Simulation summary

CaYIn2Te4 (space group P2/m) | r2SCAN+rVV10 | E_above_hull 86 meV/atom | crystal binding energy relative to isolated atoms 3.82 eV per atom | electronic DOS g(E_F) 0.45 per eV per atom | bare Sommerfeld coefficient 8.56 mJ/(mol K²) | theoretical density 5.61 g/cm^3 | SOC-corrected formation energy -1.079 eV per atom
Hf4BTe5 (space group C2/m) | r2SCAN+rVV10 | E_above_hull 63 meV/atom | crystal binding energy relative to isolated atoms 5.44 eV per atom | electronic DOS g(E_F) 0.32 per eV per atom | bare Sommerfeld coefficient 7.5 mJ/(mol K²) | theoretical density 9.11 g/cm^3 | SOC-corrected formation energy -0.880 eV per atom